Crystal & Symmetry & Case & Theory & Bulk modulus B0 [GPa] \\
\hline
CsCl-type ZrRu & - & - & r2SCAN & 193 \\
YGaGe & P2/c, No. 13 & 2 + 2 superlattice & PET-OMAD-S (machine-learned potential) & 71 \\
FePd6 & C2/m, No. 12 & - & r2SCAN & 185 \\
CaTi2V2N5 & C2/m, No. 12 & - & PBEsol & 240 \\
BaAgAl2 & Cmcm, No. 63 & - & r2SCAN & 46 \\
rhombohedral Y2Fe17N3 & - & - & r2SCAN & 154 \\
AlAs7 & P2_13, No. 198 & - & r²SCAN+rVV10 & 19 \\
Y2RhSi3 & P63/mmc & - & r2SCAN & 112 \\
ZrBi2 & I4/mcm & - & r²SCAN+rVV10 & 82 \\
silver aluminium telluride (AgAlTe2) & P-4m2, No. 115 & - & PET-OMat-S (machine-learned potential) & 43 \\
Ca2MnSb2 & Cmc2_1, No. 36 & - & r²SCAN+rVV10 & 40 \\
ZnHg4S2Se3 & I-4m2, No. 119 & - & SevenNet-l3i5 (machine-learned potential) & 48 \\
CaNi2Al3 & Cmcm, No. 63 & - & r2SCAN & 91 \\
V5Ga4 & P6_3/mcm, No. 193 & - & r2SCAN & 104 \\
LaPdAl2Ge & I4mm, No. 107 & - & r2SCAN & 95 \\
Ba6Ir2Au & P-31m & - & r2SCAN & 21 \\
La2RuSi3 & Fmmm, No. 69 & - & r2SCAN & 95 \\
ordered Sr2.5Ca2.5Mg & C2/m, No. 12 & - & r2SCAN & 16 \\
Mg4Pt5Sn6 & R3m, No. 160 & - & r2SCAN & 103 \\
Hf3Fe4P4 & Immm, No. 71 & - & r2SCAN & 168 \\
CoSi4 & P3_121, No. 152 & - & r2SCAN & 133 \\
Pd2SbAs2P & P2_1, No. 4 & - & r2SCAN & 117 \\
Ti2VC2 & C2/m & - & r2SCAN & 197 \\
InAl2N3 & Cmc2_1, No. 36 & - & r2SCAN & 186 \\